Computed values

At the r²SCAN level, rock-salt LuBi shows a cell volume (8 atoms) of 238.8 Å³. According to r²SCAN, LaAgAl₄ (C2/m) has a cell volume (24 atoms) of 491.0 Å³ and a volume per atom of 20.46 Å³. According to r²SCAN, BaCO₃ (Imm2) has a cell volume of 160.8 Å³ and a number of atoms in the cell of 10. According to HSE06, Ta₃O₈ (Pmc2₁) has a cell volume of 590.0 Å³, a number of formula units Z of 4 and a volume per atom of 13.41 Å³. At the PBEsol level, CeZnPO (R-3m) shows a cell volume (hexagonal axes, 24 atoms) of 407.4 Å³. According to PBEsol, α-Bi has a cell volume (hexagonal axes) of 206.5 Å³ and a number of atoms in the cell of 6. According to SevenNet-0 (machine-learned potential), Sc₄SeS₂ (R3̄m) has a cell volume (hexagonal axes, Z = 3) of 434.5 Å³. According to MACE-MPA-0 (machine-learned potential), ordered Sn₀.₅Si₀.₅O₂ (Cmmm) has a cell volume (12 atoms) of 122.6 Å³ and a volume per atom of 10.21 Å³. According to HSE06, β-Li₃N has a cell volume of 66.52 Å³, a number of formula units Z of 2 and a volume per atom of 8.315 Å³. According to r2SCAN+rVV10, ordered TaI₃.₅Br₀.₅ (Cm) has a cell volume (20 atoms) of 705.0 Å³. At the r²SCAN level, SrHfF6 (Fm-3m) shows a cell volume of 689.9 Å³ and a number of formula units Z of 4. According to r2SCAN+rVV10, CaFCl (P6₃/mmc) has a cell volume (Z = 2) of 106.5 Å³ and a volume per atom of 17.75 Å³. At the rev-vdW-DF2 level, TlI-type SnS shows a cell volume of 193.0 Å³ and a number of atoms in the cell of 8. At the r²SCAN level, TiAuAl (P63/mmc) shows a cell volume of 98.16 Å³, a number of formula units Z of 2 and a volume per atom of 16.36 Å³. At the HSE06 level, AgAlSe₂ (P4₂/m) shows a cell volume (Z = 2) of 260.7 Å³ and a volume per atom of 32.58 Å³. At the r²SCAN level, CuSi2N3 (Cmc21) shows a cell volume (Z = 4) of 237.6 Å³.